Ga7C [P1]
functional: DFT (r2SCAN)
net magnetic moment: 0.00 μB per formula unit

NiSbS3 [#12]
functional: DFT (r2SCAN)
magnetic moment: 0.00 μB/formula unit

NiAl8W7O32 [C2]
functional: r2SCAN+U
remark: the magnetic order is undecided
net magnetic moment: 0.00 μB per formula unit

silver indium sulfide (AgInS2) [#227]
functional: hybrid DFT (HSE06)
net magnetic moment: 0.00 μB per formula unit

MoGaGe [#62]
functional: DFT (r2SCAN)
magnetic moment per formula unit: 0.49 μB

Pb3BiTe4 [#221]
functional: DFT (r2SCAN)
remark: the magnetic order is undecided
net magnetic moment: 0.12 μB/formula unit

samarium pyrogermanate (Sm2Ge2O7) [#12]
functional: hybrid DFT (HSE06)
remark: 4f moments left out
total spin moment: 0.00 μB/formula unit

Ta2Al3 [C2/m]
functional: DFT (r2SCAN)
total spin moment per formula unit: 0.00 μB

La2Dy2Ge2O [#139]
functional: hybrid DFT (HSE06)
remark: another spin order may be lower
total spin moment per formula unit: 8.75 μB

CaCd7Te16 [R-3]
functional: r2SCAN+rVV10
total magnetic moment: 0.00 μB/formula unit

Hf5Zr7Fe2Ni2 [#5]
functional: DFT-PBEsol
magnetic moment: 0.45 μB/formula unit

K2SiSe4 [#12]
functional: r2SCAN+rVV10
magnetic moment per formula unit: 0.00 μB

La3GaSn2 [#62]
functional: DFT (r2SCAN)
total spin moment: 0.00 μB per formula unit

Pt7Ge [I-42m]
functional: DFT (r2SCAN)
magnetic moment per formula unit: 0.00 μB

Ni3Ti-type HfPt3
functional: DFT-PBE
magnetic moment: 0.00 μB per formula unit

NaLiTe6 [#156]
functional: r2SCAN+rVV10
net moment: 0.00 μB/formula unit

Li2V4O11 [C2/m]
functional: PBE+U
total spin moment: 0.00 μB per formula unit

CuSnIrS4 [#91]
functional: r2SCAN+rVV10
magnetic moment: 0.00 μB/formula unit

Yb7Au3 [#186]
functional: DFT-PBE
total spin moment: 0.00 μB per formula unit

PrMgPb6 [Fm-3m]
functional: r2SCAN+rVV10
remark: 4f moments left out
total spin moment per formula unit: 0.00 μB

L10 VRh
functional: DFT (r2SCAN)
net moment: 0.00 μB/formula unit

Sc6Hf2WC8 [Cm]
functional: DFT (r2SCAN)
total spin moment per formula unit: 0.00 μB

Gd3O4 [#139]
functional: DFT (r2SCAN)
net moment per formula unit: 0.00 μB

Rb5LiMoO6 [#111]
functional: DFT (r2SCAN)
total magnetic moment per formula unit: 0.00 μB